First-principles data

the gadolinium hafnium oxide Gd2HfO5 in No. 63 was studied in DFT-r2SCAN, where its volume per atom equals 16.0 Å3/atom.

Within DFT-PBEsol, ordered Mo0.75W0.25O3 in No. 1 (+1.5% biaxial strain parallel to (001)) (remark: doubtful) is found to have an average ε_∞ of 5.942 and a polarization-averaged long-wavelength refractive index of 2.438.

the lithium magnesium hydride Li2MgH4 in No. 55 was studied in DFT-r2SCAN, where its computed minimum direct energy gap equals 4.69 eV.

Sn on In's site in ScIn(BO3)2 in R-3 was studied in DFT-HSE06, where its trap level E_t − E_v (1−/1+) equals 4.22 eV and its trap depth E_c − E_t (1−/1+) equals 1.76 eV.

Within PBEsol with the coupling to phonons, ScNb4C4H in No. 87 is found to have an electronic specific heat coefficient γ of 15.95 mJ/(mol K²).

Ba2ZnS3 in Pnma was studied in r²SCAN+rVV10, where its electric field gradient (EFG) V_zz at zinc nuclei equals -2.94 ×10²¹ V/m², its EFG asymmetry (Zn) equals 0.09, its Zn quadrupolar coupling constant C_Q (absolute value) equals 8.66 MHz and its highest nuclear quadrupole resonance frequency of zinc equals 2.59 MHz.

Within DFT-r2SCAN, the (001) surface of lanthanum nickel antimonide LaNiSb2 in No. 129 (outermost layer La, subsurface Sb and, on the other side, outermost layer 2 Sb, subsurface La) is found to have a γ_avg of 0.94 J/m² and a mean surface stress (f_xx + f_yy)/2 (tension positive) of 0.5 N/m.

Within r²SCAN+rVV10, monolayer PtSSe stacked on monolayer ZrS2 is found to have an E_b of 14.56 meV Å⁻², a d_int of 3.365 Å and an interfacial dipole shift of -0.111 eV.

the Y-Ir-Al compound Y2IrAl in No. 11 was studied in DFT-r2SCAN, where its volume per atom equals 23.5 Å3/atom.

Within r²SCAN+rVV10, the Ba-Ir compound Ba4Ir in No. 65 is found to have a bandgap calculated with spin–orbit coupling (SOC) of 0.00 eV.

the tin magnesium oxide Sn3MgO4 in No. 38 was studied in r²SCAN+rVV10 (remark: without LO-TO splitting), where its highest optical phonon frequency at Γ equals 583 cm^-1.

Within PET-OMat-S+D3(BJ) (machine-learned potential), the potassium thallium vanadium selenide K2TlVSe4 in No. 121 (remark: without LO-TO splitting) is found to have a highest optical phonon frequency at Γ of 370 cm^-1.

y-Y2Si2O7 was studied in r²SCAN shifted to the HSE06 gap, where its 589 nm refractive index along an indicatrix axis inclined at 22° to a equals 1.72, its n_b(589 nm) equals 1.74 and its refractive index n for 589 nm light polarised at 39° to the c axis equals 1.74. In experiments on Y2Si2O7 (phase not stated), the refractive index is 1.731 (at 589 nm, least principal value).

Within DFT-r2SCAN, the Y-Al compound YAl in No. 63 is found to have a shear modulus of 36.8 GPa, a Young's modulus of elasticity of 92.6 GPa, a Poisson coefficient of 0.26, a ρ of 3.76 g/cm^3, a bulk modulus −V(∂P/∂V) of 63.2 GPa and a universal anisotropy of 1.5. In experiments on YAl (Cmcm), the density is 3.921 g/cm³ (X-ray density).

C16H10CoN12 in C2/m was studied in r²SCAN+rVV10, where its computed minimum direct energy gap equals 1.53 eV.

Within AM05, Nb5C4N in No. 166 is found to have a computed bandgap energy of 0.00 eV.

ordered Cs1.5Rb0.5ThTe3 in No. 12 was studied in r²SCAN+rVV10, where its shortest Th–Te distance equals 2.97 Å, its shortest Rb–Te distance equals 3.53 Å and its shortest Cs–Te distance equals 3.65 Å.

Li on Zn's site in Zn2As2O7 in C2/c (site 8f at 0.18 0.31 0.71) was studied in r²SCAN with HSE06 band edges (remark: further charges may be stable), where its trap level E_t − E_v (1−/0) equals 1.25 eV and its trap depth E_c − E_t (1−/0) equals 2.94 eV.

Within DFT-r2SCAN, the Rh-Ga-Al compound Rh5Ga2Al in No. 55 is found to have a volume per atom of 13.6 Å3/atom.

H in an interstitial position in lithium niobium chloride LiNbCl6 in No. 148 was studied in r²SCAN+rVV10 with HSE06 band edges (remark: further charges may be stable; The perfect crystal gains by a distortion that a defect or a carrier set off in another calculation, so it is probably unstable at 0 K, and these numbers are for the undistorted form), where its zero-phonon line (ZPL) for hole capture at q = 0 equals 2.39 eV, its Franck–Condon relaxation energy on hole trapping by the 0 charge state equals 0.60 eV, its avg. phonon energy (h⁺ capture at q = 0) equals 51 meV, its lower bound on the Huang–Rhys factor S for hole capture in charge state 0 equals 11.9, its classical hole capture barrier from the configuration coordinate diagram (initial charge 0) equals 1.33 eV and its emission peak energy for radiative hole capture in charge state 0 equals 1.79 eV.

the Fe-Pt-Au-Ir compound Fe2PtAu3Ir2 in No. 47 (-1.6% biaxial strain parallel to (010)) was studied in DFT-PBEsol, where its net magnetic moment μ equals 1.05 Bohr magnetons per atom.

Within DFT-r2SCAN, the indium gallium aluminum arsenide InGa2Al3As6 in No. 157 is found to have an incompressibility of 71 GPa.

the Pd-Cu-Zn compound PdCu4Zn5 in No. 123 was studied in DFT-r2SCAN, where its lattice parameter a equals 2.959 Å, its lattice parameter c equals 14.56 Å, its ρ equals 8.956 g/cm^3, its average nearest-neighbor distance equals 2.539 Å and its shortest interatomic distance equals 2.527 Å.

Na2PuGeS4 in No. 10 was studied in DFT-r2SCAN, where its E_f equals -1.30 eV/atom.